Formula  Space group  Theory  Result
Tb₄FeNi₃C₃  Ama2  DFT-r2SCAN  volume of the unit cell 718.1 Å³; number of atoms in the cell 44; volume per atom 16.32 Å³
Ta₂WMo₃C₃N₃  P31m  PET-OMat-S (machine-learned potential)  conventional cell volume 125.0 Å³; number of formula units Z 1
MgAl₂Ge₂  P3̄m1  r²SCAN+rVV10  cell volume (Z = 1) 97.50 Å³; volume per atom 19.50 Å³
PbCa₃O₄  C2/m  DFT-PBEsol  unit cell volume (Z = 2) 233.1 Å³
Cu₂AlGaI₈  C2  PET-MAD-S 1.6 (machine-learned potential)  unit cell volume 887.6 Å³; number of formula units Z 2
SrCaGa₄  Immm  DFT-r2SCAN  cell volume V 292.2 Å³; number of formula units Z 2
Zr₆CuIn  Pm3̄  DFT (LDA)  volume of the unit cell (8 atoms) 157.9 Å³
BeZnSe₂  Pmc2₁  DFT-PBEsol  volume of the unit cell 155.8 Å³; number of formula units Z 2